Simulation summary

r²SCAN+U predicts that TaMnLaSrO$_{6}$ in P2$_{1}$ has a computed VBM–CBM gap of 3.07 eV.
hybrid DFT (HSE06) gives Rb$_{2}$SeCl$_{6}$ in Fm$\bar{3}$m (with the lattice vectors of Rb$_{2}$SnCl$_{6}$) a computed VBM–CBM gap of 3.29 eV.
HSE12s predicts that TiNbRu2Co2 in Imm2 (+0.75% biaxial strain in the (010) plane) has a computed VBM–CBM gap of 0.00 eV.
hybrid DFT (HSE06) gives GeI3 in R-3 a computed VBM–CBM gap of 2.63 eV.
DFT (r2SCAN) predicts that Ni4CuN in C2/c has a computed VBM–CBM gap of 0.00 eV.
WC predicts that Ca4HfPtO8 in P2/m (-4.5% biaxial strain in the (010) plane) has a computed VBM–CBM gap of 0.92 eV.
hybrid DFT (HSE06) predicts that ZrLiKTe$_{3}$ in P2$_{1}$/m has a computed VBM–CBM gap of 0.92 eV.
hybrid DFT (HSE06) predicts that Ba$_{4}$Sb$_{3}$AsO$_{14}$ in C2/m has a computed VBM–CBM gap of 2.67 eV.
hybrid DFT (HSE06) predicts that Ti$_{2}$N$_{2}$O in C2/m has a computed VBM–CBM gap of 2.19 eV.
hybrid DFT (HSE06) predicts that GaPt$_{2}$Ca$_{2}$ in Immm has a computed VBM–CBM gap of 0.00 eV.
hybrid DFT (HSE06) predicts that LaBi3Fe4O12 in Pm has a computed VBM–CBM gap of 3.10 eV.
hybrid DFT (HSE06) predicts that V$_{2}$PaK$_{3}$O$_{8}$ in C2/m has a computed VBM–CBM gap of 2.55 eV.
DFT (r2SCAN) gives Rh$_{2}$PdSe$_{4}$ in Fd$\bar{3}$m a computed VBM–CBM gap of 0.00 eV.
hybrid DFT (HSE06) predicts that MgO in P63mc has a computed VBM–CBM gap of 5.24 eV. In the lab, MgO (Fm-3m) shows a band gap of 7.83 eV.
r²SCAN+U gives A-site-ordered perovskite YCu3Mn4O12 in Im-3 a computed VBM–CBM gap of 0.00 eV.
r²SCANh predicts that PbAgTeF in P4/nmm (at 3 GPa) has a computed VBM–CBM gap of 1.55 eV.